r²SCAN+rVV10 gives Na2CeSb2Se6 in C2/m a band-gap shift per unit pressure of -4.8 meV/GPa, a calculated hydrostatic deformation potential of the gap (dE_g/dlnV) of 0.14 eV, a calculated slope of the minimum direct gap vs. ln(V/V0) of 0.17 eV and a bulk modulus (K) of 29.3 GPa. r²SCAN+rVV10 gives Tl2PbZrS4 in C2/c a band-gap shift per unit pressure of -52.4 meV/GPa, a calculated hydrostatic deformation potential of the gap (dE_g/dlnV) of 2.54 eV, a calculated slope of the minimum direct gap vs. ln(V/V0) of 2.84 eV and a bulk modulus (K) of 48.5 GPa. r²SCAN+U gives AgCrF4 in P21/c a band-gap shift per unit pressure of 19.8 meV/GPa, a calculated hydrostatic deformation potential of the gap (dE_g/dlnV) of -1.06 eV, a calculated slope of the minimum direct gap vs. ln(V/V0) of -1.15 eV, a d ln μ/d ln V of the magnetic moment μ of 0.02 and a bulk modulus (K) of 53.5 GPa. r²SCAN+U gives TiO in P1 a band-gap shift per unit pressure of -10.8 meV/GPa, a calculated hydrostatic deformation potential of the gap (dE_g/dlnV) of 1.60 eV, a calculated slope of the minimum direct gap vs. ln(V/V0) of 2.17 eV, a d ln μ/d ln V of the magnetic moment μ of 1.67 and a bulk modulus (K) of 147 GPa. r2SCAN gives CsSi(P2O7)F in P21 a band-gap shift per unit pressure of 131 meV/GPa, a calculated hydrostatic deformation potential of the gap (dE_g/dlnV) of -4.89 eV, a calculated slope of the minimum direct gap vs. ln(V/V0) of -4.89 eV and a bulk modulus (K) of 37.2 GPa. r2SCAN predicts that SrSnSiO5 in C2/c has a band-gap shift per unit pressure of 70.5 meV/GPa, a calculated hydrostatic deformation potential of the gap (dE_g/dlnV) of -8.77 eV, a calculated slope of the minimum direct gap vs. ln(V/V0) of -8.46 eV and a bulk modulus (K) of 124 GPa. r²SCAN+U gives Rb3CrF7 in P4/mbm a band-gap shift per unit pressure of -9.9 meV/GPa, a calculated hydrostatic deformation potential of the gap (dE_g/dlnV) of 0.29 eV, a calculated slope of the minimum direct gap vs. ln(V/V0) of 0.29 eV, a d ln μ/d ln V of the magnetic moment μ of 0.03 and a bulk modulus (K) of 29.5 GPa. r²SCAN+U gives Sr16Mn8O29 in P1 a band-gap shift per unit pressure of 26.1 meV/GPa, a calculated hydrostatic deformation potential of the gap (dE_g/dlnV) of -2.95 eV, a calculated slope of the minimum direct gap vs. ln(V/V0) of -2.84 eV, a d ln μ/d ln V of the magnetic moment μ of 0.26 and a bulk modulus (K) of 113 GPa. r2SCAN gives CaC4O4 in I41/amd a band-gap shift per unit pressure of -21.5 meV/GPa, a calculated hydrostatic deformation potential of the gap (dE_g/dlnV) of 1.40 eV, a calculated slope of the minimum direct gap vs. ln(V/V0) of 1.30 eV and a bulk modulus (K) of 65.0 GPa. Experimentally, Yb2O3 (Ia-3) has a bulk modulus of 144.37 GPa (Mn2O3 type, polycrystal, 298 K, adiabatic, resonance). r2SCAN predicts that Yb2O3 in Ia-3 has a band-gap shift per unit pressure of 0.5 meV/GPa, a calculated hydrostatic deformation potential of the gap (dE_g/dlnV) of -0.08 eV, a calculated slope of the minimum direct gap vs. ln(V/V0) of -0.26 eV, a d ln μ/d ln V of the magnetic moment μ of -0.03 and a bulk modulus (K) of 156 GPa. r²SCAN+U+rVV10 gives MnGeO2 in P21 a band-gap shift per unit pressure of -115 meV/GPa, a calculated hydrostatic deformation potential of the gap (dE_g/dlnV) of 5.94 eV, a calculated slope of the minimum direct gap vs. ln(V/V0) of 5.06 eV, a d ln μ/d ln V of the magnetic moment μ of 0.10 and a bulk modulus (K) of 51.6 GPa. r2SCAN gives Ca2InAlO5 in Cmc21 a band-gap shift per unit pressure of 69.2 meV/GPa, a calculated hydrostatic deformation potential of the gap (dE_g/dlnV) of -5.91 eV, a calculated slope of the minimum direct gap vs. ln(V/V0) of -6.55 eV and a bulk modulus (K) of 85.5 GPa. r2SCAN gives Ti2FeNiSb2 in R3m a band-gap shift per unit pressure of 6.3 meV/GPa, a calculated hydrostatic deformation potential of the gap (dE_g/dlnV) of -0.93 eV, a calculated slope of the minimum direct gap vs. ln(V/V0) of -0.76 eV and a bulk modulus (K) of 147 GPa. r2SCAN predicts that Zn2SiO4 in Pnma has a band-gap shift per unit pressure of 32.9 meV/GPa, a calculated hydrostatic deformation potential of the gap (dE_g/dlnV) of -4.90 eV, a calculated slope of the minimum direct gap vs. ln(V/V0) of -5.87 eV and a bulk modulus (K) of 149 GPa. r²SCAN+U gives Sr3CoRhO6 in C2/c a band-gap shift per unit pressure of 3.8 meV/GPa, a calculated hydrostatic deformation potential of the gap (dE_g/dlnV) of -0.44 eV, a calculated slope of the minimum direct gap vs. ln(V/V0) of -0.44 eV, a d ln μ/d ln V of the magnetic moment μ of -0.01 and a bulk modulus (K) of 116 GPa. r²SCAN+U gives MgMnInO4 in P4122 a band-gap shift per unit pressure of -6.4 meV/GPa, a calculated hydrostatic deformation potential of the gap (dE_g/dlnV) of 0.99 eV, a calculated slope of the minimum direct gap vs. ln(V/V0) of 0.78 eV, a d ln μ/d ln V of the magnetic moment μ of 0.20 and a bulk modulus (K) of 156 GPa.